beta-Si3N4 in P63/m, C on N's site next to Ti on Si's site
functional: DFT-r2SCAN
transition level above valence band (+1/0): 0.44 eV
transition level above valence band (0/-1): 1.05 eV
transition level above valence band (-1/-2): 4.33 eV

BeHgSe2 in I-42d, beryllium interstitial (Be_i)
functional: DD-RSH-CAM
remark: further charges may be stable
transition level above valence band (+2/0): 2.08 eV
transition level below conduction band (+2/0): 0.09 eV

AgAuCl4 in C2/c, Mn on Ag's site
functional: DD-RSH-CAM
remark: further charges may be stable
transition level above valence band (+1/0): 2.19 eV
transition level below conduction band (+1/0): 0.71 eV
transition level above valence band (0/-1): 2.41 eV
transition level below conduction band (0/-1): 0.48 eV

hexagonal germanium oxide, phosphorus–vacancy complex (P_Ge–V_Ge)
functional: DFT-r2SCAN
remark: the host may rearrange around P_Ge–v_Ge(+1); the host may rearrange around P_Ge–v_Ge(0); P_Ge–v_Ge can rearrange into a lower defect
transition level above valence band (+1/0): 2.04 eV

yttrium(III) carbonate in I2_13, missing oxygen atom (V_O), site 12b, x/a = 0.48, y/b = 0, z/c = 0.25
functional: r2SCAN with HSE06 band edges
transition level above valence band (+2/+1): 2.88 eV
transition level below conduction band (+2/+1): 4.85 eV
transition level above valence band (+1/0): 3.28 eV
transition level below conduction band (+1/0): 4.45 eV
transition level above valence band (0/-1): 6.40 eV
transition level below conduction band (0/-1): 1.33 eV

silicon diselenide in P2_1/c, missing silicon atom (V_Si), Wyck. 4e, frac. coords [0.16, 0.15, 0.28]
functional: r2SCAN+rVV10 with HSE06 band edges
remark: further charges may be stable
transition level above valence band (0/-1): 2.18 eV
transition level below conduction band (0/-1): 0.91 eV
transition level above valence band (-1/-2): 2.18 eV
transition level below conduction band (-1/-2): 0.91 eV

Zn4P6N12S in I-43m, Al on Zn's site
functional: r2SCAN with HSE06 band edges
transition level above valence band (+1/0): 4.97 eV
transition level below conduction band (+1/0): 0.85 eV
transition level above valence band (0/-1): 5.05 eV
transition level below conduction band (0/-1): 0.78 eV

zinc-blende gallium(III) phosphide in F-43m, nitrogen–sulfur complex (N_P–S_P)
functional: DFT-HSE06
remark: the host may rearrange around N_P–S_P(-1)
transition level above valence band (+1/-1): 1.89 eV
transition level below conduction band (+1/-1): 0.34 eV

NiMgSrH4 in P2_13, missing hydrogen atom (V_H), 4a site at (0.93, 0.93, 0.93)
functional: DFT-HSE06
remark: further charges may be stable
transition level above valence band (+1/0): 1.27 eV
transition level below conduction band (+1/0): 1.52 eV
transition level above valence band (0/-1): 2.09 eV
transition level below conduction band (0/-1): 0.71 eV

hexagonal perovskite Ta4Ba5O15, missing tantalum atom (V_Ta), crystallographic site 2d, x/a = 1/3, y/b = 2/3, z/c = 0.9
functional: r2SCAN with HSE06 band edges
remark: further charges may be stable
transition level above valence band (+1/0): 0.69 eV
transition level below conduction band (+1/0): 3.84 eV
transition level above valence band (0/-2): 1.38 eV
transition level below conduction band (0/-2): 3.15 eV
transition level above valence band (-2/-5): 1.43 eV
transition level below conduction band (-2/-5): 3.10 eV

moganite (silicon dioxide) in C2/c, interstitial copper (Cu_i)
functional: DFT-HSE06
transition level above valence band (+2/+1): 1.47 eV
transition level below conduction band (+2/+1): 6.30 eV
transition level above valence band (+1/-1): 6.34 eV

tungsten(VI) oxytetrabromide in I4, niobium at the tungsten position (Nb_W)
functional: r2SCAN+rVV10 with HSE06 band edges
remark: further charges may be stable
transition level above valence band (0/-1): 0.92 eV
transition level below conduction band (0/-1): 0.89 eV

lithium aluminum nitride in Ia-3, interstitial hydrogen (H_i)
functional: r2SCAN with HSE06 band edges
remark: further charges may be stable
transition level above valence band (+1/-1): 2.85 eV
transition level below conduction band (+1/-1): 1.30 eV

ZnLaPO in P4/nmm, missing zinc atom (V_Zn)
functional: DD-RSH-CAM
remark: further charges may be stable
transition level above valence band (+2/0): 0.23 eV
transition level below conduction band (+2/0): 1.51 eV
transition level above valence band (0/-2): 0.41 eV
transition level below conduction band (0/-2): 1.33 eV

sinoite (disilicon dinitride oxide), boron–phosphorus complex (B_Si–P_Si)
functional: PBE0
remark: some electrons of B_Si–P_Si(-4) may be the host's own; B_Si–P_Si(-4) may not be converged; the host may rearrange around B_Si–P_Si(-4)
transition level above valence band (-2/-4): 6.92 eV

Ca2LaNbO6 in Pc, Mg on La's site
functional: r2SCAN with HSE06 band edges
transition level above valence band (0/-1): 1.10 eV
transition level below conduction band (0/-1): 4.00 eV